DFT results

Cd3Hg2Se5 (R3m) / SevenNet-l3i5 (machine-learned potential) / formation energy from the elements -0.46 eV atom⁻¹
Ta₃Ru (Immm) / DFT-HSE06 / formation energy from the elements -0.37 eV atom⁻¹
BeCd₅Te₆ (P3m1) / PET-OMat-S (machine-learned potential) / formation energy from the elements -0.39 eV atom⁻¹
Ca₃RuO₅ (P2₁) / DFT-r2SCAN / formation energy from the elements -2.51 eV atom⁻¹
Sc₂N (I4₁/amd) / DFT-r2SCAN / formation energy from the elements -1.42 eV atom⁻¹
InSb3S6 (Cmc21) / DFT-r2SCAN (remark: doubtful: it includes the strain energy of another functional's geometry) / formation energy from the elements -0.33 eV atom⁻¹
PmNpO₄ (P4/mbm) / DFT-r2SCAN / formation energy from the elements -3.59 eV atom⁻¹
hexagonal perovskite CsCuCl₃ (P6₁22) / r2SCAN+U+rVV10 / formation energy from the elements -1.43 eV atom⁻¹
TlPbSnBr6 (P-31c) / r2SCAN+rVV10 / formation energy from the elements -0.84 eV atom⁻¹
La4AsTe3 (R-3m) / DFT-PBEsol / formation energy from the elements -1.62 eV atom⁻¹
CsCmNb₂O₇ (Pmc2₁) / DFT-r2SCAN / formation energy from the elements -3.04 eV atom⁻¹
Zr₄Se (P2/c) / DFT-r2SCAN / formation energy from the elements -0.47 eV atom⁻¹
La2BiAs3 (Imm2) / r2SCAN+rVV10 / formation energy from the elements -1.20 eV atom⁻¹
ScMoO4 (Pbcn) / r2SCAN0 / formation energy from the elements -2.83 eV atom⁻¹
α-GeSe (Pnma) / RPBE (remark: it relaxed far from the starting structure) / formation energy from the elements -0.20 eV atom⁻¹; vs experimental value: formation enthalpy -50.3 kJ/mol (298.15 K, fluorine combustion calorimetry)
LaAu₅Ga₂Sn (P4/mmm) / DFT-r2SCAN / formation energy from the elements -0.44 eV atom⁻¹